First-principles data

1. TiWCSi (No. 160), +1.2% (0001) biaxial strain: MGGAC computed VBM–CBM gap 0.00 eV
2. Na₁₅Sn₄ReO₁₈F₂ (No. 3), start: HSE06: GW (G₀W₀@HSE06) computed VBM–CBM gap 3.34 eV
3. C₁₀H₁₀ClNO₃ (No. 4): r2SCAN+rVV10 computed VBM–CBM gap 3.66 eV
4. NiRu₂ (No. 164), keeping the NiCu₂ lattice: HSEsol computed VBM–CBM gap 0.00 eV
5. CaIn₂SiO₆ (No. 9), -2.4% (001) biaxial strain: GGA-PBEsol computed VBM–CBM gap 2.27 eV
6. pyrochlore Sc₂Ge₂O₇: HSE computed VBM–CBM gap 5.61 eV
7. Li₂ScCl₅ (No. 63): HSE computed VBM–CBM gap 4.86 eV
8. Ga₄AlInN₆ (No. 65), +0.8% [001] uniaxial strain: HSE computed VBM–CBM gap 1.39 eV